Computed values

Within DFT (r2SCAN), RuNi (space group P4/mmm) is found to have a volume of the unit cell of 24.10 Å³ and a number of atoms in the cell of 2.
MoRuCoSi3 (space group Pmm2, #25) was studied in BEEF-vdW, where its volume of the unit cell (6 atoms) equals 88.86 Å³ and its volume per atom equals 14.81 Å³.
In3Al2BN6 (space group P31m, #157) was studied in PET-MAD-S 1.6 (machine-learned potential), where its volume of the unit cell (Z = 1) equals 143.8 Å³ and its volume per atom equals 11.98 Å³.
Within DFT (r2SCAN), CaCoNiSi2 (space group I-4m2, #119) is found to have a volume of the unit cell of 148.9 Å³ and a number of atoms in the cell of 10.
GeSe2S (space group P-1, #2) was studied in DFT (r2SCAN), where its volume of the unit cell equals 230.8 Å³, its number of formula units Z equals 2 and its volume per atom equals 28.85 Å³.
Ta5Zr (space group P2/m, #10) was studied in PET-OMat-S (machine-learned potential), where its volume of the unit cell (Z = 1) equals 113.8 Å³.
IrPt (space group I4_1/amd, #141) was studied in vdW-DF2, where its volume of the unit cell equals 132.5 Å³ and its number of atoms in the cell equals 8.
Within PBE0, LuNi (space group Pnma, #62) is found to have a volume of the unit cell (Z = 4) of 150.6 Å³.
Sn2SSe (space group I4_1/amd, #141) was studied in hybrid DFT (HSE06), where its volume of the unit cell equals 413.2 Å³ and its number of formula units Z equals 4.
pyrite cobalt disulfide was studied in PET-OMATPES (a learned potential that was trained on r²SCAN), at its own relaxed structure and not DFT's, where its volume of the unit cell (Z = 4) equals 169.0 Å³ and its volume per atom equals 14.08 Å³.
Within DFT (r2SCAN), VTaC2 (space group P4mm, #99) is found to have a volume of the unit cell (Z = 3) of 122.3 Å³ and a volume per atom of 10.19 Å³.
Within DFT (PBEsol), ScAsS (space group P4/nmm) is found to have a volume of the unit cell of 105.3 Å³ and a number of formula units Z of 2.
Within DFT (r2SCAN), chalcopyrite copper gallium sulfide is found to have a volume of the unit cell (16 atoms) of 297.3 Å³.
LaIrGe (space group I4_1md, #109) was studied in DFT (PBEsol), where its volume of the unit cell equals 265.0 Å³ and its number of formula units Z equals 4.
Within PET-OMat-S (machine-learned potential), LiMg14BiO16 (space group P4/mmm) is found to have a volume of the unit cell of 328.6 Å³, a number of formula units Z of 1 and a volume per atom of 10.27 Å³.
C5P4 (space group R3c) was studied in PET-MAD-S 1.6+D3(BJ) (machine-learned potential), where its volume of the unit cell (hexagonal axes, 54 atoms) equals 1225 Å³ and its volume per atom equals 22.68 Å³.
Within DFT (r2SCAN), Cr2SnF8 (space group P-1) is found to have a volume of the unit cell (Z = 2) of 318.8 Å³.
BaSr4O5 (space group C2/m, #12) was studied in r²SCAN+U, where its volume of the unit cell (20 atoms) equals 359.8 Å³.
RbScZnBr6 (space group P312) was studied in r²SCAN+rVV10, where its volume of the unit cell (9 atoms) equals 300.7 Å³.
C3H4O2Se (space group P-1, #2) was studied in r²SCAN+rVV10, where its volume of the unit cell (Z = 2) equals 238.4 Å³ and its volume per atom equals 11.92 Å³.
Within DFT (r2SCAN), Ti5Si4 (space group P4_12_12, #92) is found to have a volume of the unit cell of 543.2 Å³ and a number of formula units Z of 4.
Within r²SCAN+rVV10, ZnCl2 (zinc chloride) (space group Ibam, #72) is found to have a volume of the unit cell (Z = 4) of 302.0 Å³.
Sc4AsS4 (space group C2/m, #12) was studied in PET-OMAD-S (machine-learned potential), where its volume of the unit cell equals 355.4 Å³, its number of atoms in the cell equals 18 and its volume per atom equals 19.74 Å³.
In2Ga2PSbAs2 (space group Pm, #6) was studied in r²SCAN+SOC, where its volume of the unit cell equals 210.6 Å³ and its number of atoms in the cell equals 8.